Calculated properties

- tetragonal zircon bismuth vanadate: revPBE unit cell volume 362.2 Å³, number of formula units Z 4, volume per atom 15.09 Å³
- hexagonal AgPSr in P6_3/mmc: HSEsol unit cell volume (6 atoms) 135.5 Å³
- monoclinic AsLaTeY in P2_1/m: GGA-PBE unit cell volume (8 atoms) 234.6 Å³, volume per atom 29.33 Å³
- SrCa14Y in Amm2: r²SCAN unit cell volume 1381 Å³, number of formula units Z 2, volume per atom 43.15 Å³
- matlockite-type strontium fluorochloride in P4/nmm: r²SCAN+rVV10 conventional cell volume (6 atoms) 116.6 Å³, volume per atom 19.43 Å³
- orthorhombic Cs2N2O5 in Ima2: r²SCAN+rVV10 cell volume V 662.8 Å³, number of formula units Z 4
- orthorhombic GeHf3O8 in Immm: TM unit cell volume 281.7 Å³, number of atoms in the cell 24
- monoclinic Ag2Al3Y2 in C2/m: GGA-PBEsol unit-cell volume (Z = 2) 280.0 Å³
- hexagonal AlHf2V3 in P6_3/mmc: GGA-PBE volume of the conventional unit cell (12 atoms) 201.0 Å³
- AgCuN in P-6m2: LDA cell volume V (Z = 1) 38.61 Å³
- FrRuCl6 in R-3: HSE12 (remark: not the ground state) unit cell volume (hexagonal axes, 24 atoms) 769.3 Å³, volume per atom 32.05 Å³
- Pt in Fm-3m: GGA-PBEsol cell volume (4 atoms) 60.24 Å³, volume per atom 15.06 Å³